According to r²SCAN+rVV10 with HSE06 band edges, the HfSSe/W0.25Mo0.75Te2 vdW heterojunction (remark: this method failed a lab check: barrier for holes) has a VBO (W0.25Mo0.75Te2 relative to HfSSe) of 1.106 eV.
According to r²SCAN+rVV10 with HSE06 band edges, the PtO2/MoSe2 vdW heterojunction (remark: this method failed a lab check: barrier for holes) has a VBO (MoSe2 relative to PtO2) of 2.44 eV.
According to r²SCAN+rVV10 with HSE06 band edges, the ScOBr/InSe vdW heterojunction (remark: this method failed a lab check: barrier for holes) has a VBO (InSe relative to ScOBr) of 1.64 eV.
At the r²SCAN+rVV10 with HSE06 band edges level, PtTeSe on Mo0.25W0.75Te2 (remark: this method failed a lab check: barrier for holes) shows a VBO (Mo0.25W0.75Te2 relative to PtTeSe) of 0.567 eV.
At the r²SCAN+rVV10 with HSE06 band edges level, the ZrSSe/MoSe2 vdW heterojunction (remark: this method failed a lab check: barrier for holes) shows a VBO (MoSe2 relative to ZrSSe) of 0.657 eV.
At the r²SCAN+rVV10 with HSE06 band edges level, the GaTe/HgI2 vdW heterojunction (remark: this method failed a lab check: barrier for holes) shows a VBO (HgI2 relative to GaTe) of -0.768 eV.
According to r²SCAN+rVV10 with HSE06 band edges, the PtSTe/W0.75Mo0.25S2 vdW heterojunction (remark: this method failed a lab check: barrier for holes) has a VBO (W0.75Mo0.25S2 relative to PtSTe) of -0.924 eV.
At the r²SCAN+rVV10 with HSE06 band edges level, the W0.25Mo0.75Se2/MoSSe vdW heterojunction (remark: this method failed a lab check: barrier for holes) shows a VBO (MoSSe relative to W0.25Mo0.75Se2) of -0.0718 eV.